DFT results

According to r2SCAN+SOC, hole-type charge carriers in Li3GaB2O6 [P-1] (remark: The holes are so heavy that they may hop rather than move in bands, which the calculation assumes) has a Seebeck coefficient S at T = 300 K and doping concentration 1e+18 cm⁻³ of 736 μV/K, a Seebeck coefficient S at T = 300 K and doping concentration 1e+19 cm⁻³ of 538 μV/K, a Seebeck coefficient S at T = 300 K and doping concentration 1e+20 cm⁻³ of 339 μV/K and a Seebeck coefficient S at T = 300 K and doping concentration 1e+21 cm⁻³ of 142 μV/K. According to r²SCAN, Ho4O7BCl [P21/c] has a B–O nearest-neighbor distance of 1.36 Å, a Ho–O nearest-neighbor distance of 2.19 Å and a Ho–Cl nearest-neighbor distance of 2.85 Å. At the evGW0@r2SCAN level, AlGaPAs [P3m1] shows a theoretical smallest direct gap of 2.219 eV. According to r²SCAN, Cu2PtPdSc4 [R-3m] has an absolute value of the nuclear quadrupole coupling constant of copper of 0.391 MHz and a highest ν_NQR(Cu) of 0.196 MHz. At the r²SCAN level, CuGdCaSe2S [Cmcm] shows an average spin moment per Gd atom including induced moments of 7 μB. At the r²SCAN level, Be2Rb4Cs2O5 [C2/m] shows a Vzz at the Cs nucleus of 14.3 ×10²¹ V/m², a (Vxx − Vyy)/Vzz at the Cs site of 0.65, an absolute value of the nuclear quadrupole coupling constant of cesium of 1.18 MHz, a highest ν_NQR(Cs) of 0.243 MHz, a Vzz at the Be nucleus of 1.20 ×10²¹ V/m² and a (Vxx − Vyy)/Vzz at the Be site of 0.20. At the r²SCAN level, SnPt2Y2 [Cmmm] shows an interband contribution to ε2 at 3 eV of 13 and an interband contribution to ε2 at 5 eV of 9.5. At the LDA level, Co2GaGe [Fm-3m] shows a magnetization M of 0.22 μB/atom. According to r²SCAN, SnFeSc2C [P4/mmm] has an average Bader charge of Sc of 1.58 e, an average Bader charge of Fe of 0.33 e, an average Bader charge of Sn of -1.52 e and an average Bader charge of C of -1.96 e. At the r2SCAN+rVV10 level, KPr2AgS4 [Cmcm] (remark: 4f moments left out) shows a magnetization M of 0.00 μB/atom. At the r²SCAN level, MoNbZr [I4mm] shows an average interband dielectric loss factor ε″ over the 800–2500 nm band of 43. At the r2SCAN with HSE06 band edges level, the point defect V_Se in AgLa3SiSe7 [P63] (6c site (0.11, 0.59, 0.72), most favorable growth conditions for this defect) (remark: further charges may be stable) shows a charge-state +2 formation energy (EF at the VB maximum) of -0.61 eV, a charge-state +1 formation energy (EF at the VB maximum) of 0.76 eV and a charge-state 0 formation energy (EF at the VB maximum) of 1.60 eV. Experiment gives SnBaO3 (Pm-3m) a thermal conductivity of 9.7 W/(m K) (cubic, ceramic, 298 K, about 95% dense, laser flash). At the Boltzmann equation in r2SCAN level, cubic SnBaO3 [Pm-3m] shows an off-diagonal share of the lattice thermal conductivity at 300 K from r2SCAN Boltzmann transport of 3.54 %, a max-to-min anisotropy ratio of the phonon thermal conductivity at 300 K from r²SCAN BTE calculations of 1.00, a lowest directional κL at 300 K (r2SCAN) of 8.45 W m-1 K-1, an average relative linewidth ⟨Γ/ω⟩ at 300 K from the r2SCAN phonon Boltzmann equation of 2.28 % and an isotropic average of the lattice thermal conductivity tensor at 300 K (Boltzmann transport, r2SCAN meta-GGA) of 8.45 W m-1 K-1. According to r²SCAN, Sc8AsP3Se4 [R-3m] has a modulus of rigidity of 62.9 GPa, an elastic modulus (E) of 154 GPa, a Poisson ratio of 0.22, a calculated density of 4.41 g/cm³, a B of 91.9 GPa and a universal elastic anisotropy (AU) of 0.36. At the HSEsol level, the (101) surface of MnAu4Ag [P4/mmm] (9.4 Å film) (remark: not the ground state) shows an E_vac − EF of 4.67 eV. At the r2SCAN with HSE06 band edges level, NbZn on amorphous ZrO2 (remark: a learned potential made the glass; doubtful) shows a Schottky barrier to the valence band of 4.021 eV. At the HLE17 level, ZnCoSr2O2Se2 [P3m1] (remark: not the ground state) shows a maximum spin magnetic moment on a single atom of 2.431 μB. According to r2SCAN+U, CuCaF4 [Pnc2] has an energy above the convex hull of 73 meV per atom and a calculated density of 3.98 g/cm³. According to r²SCAN, Sn3CoLa [Cmmm] has an absolute value of the nuclear quadrupole coupling constant of cobalt of 31.6 MHz and a highest ν_NQR(Co) of 6.75 MHz. According to r2SCAN+SOC, PbNa4O4 [P-1] has a spin-orbit-induced spin splitting in the valence band of 0.00 meV, a VB spin-splitting coefficient α of 0.00 eV Å, a CB spin splitting of 0.00 meV and a spin-splitting parameter α of the conduction band of 0.00 eV Å. At the r2SCAN+D3(BJ) level, MgTe [R-3m] (uniaxially strained by +2% along [11-20]) (remark: without LO-TO splitting) shows a top zone-centre optical mode of 258 cm-1. According to r²SCAN, Al3Ru4P [Pmmm] has an average Bader volume of Ru of 19.2 Å³, an average Bader volume of Al of 4.9 Å³ and an average Bader volume of P of 12.1 Å³. According to rev-vdW-DF2, SnTiS2Se2 [P-3m1] has an atomic volume of 22.6 Å^3/atom. According to r2SCAN+rVV10, an orthorhombic TiGe2 (010)/tetragonal CrO2 (101) junction has a work of separation of 2.58 J m⁻², a shortest distance across the interface of 1.81 Å and a contact potential difference (CPD) of -1.39 eV.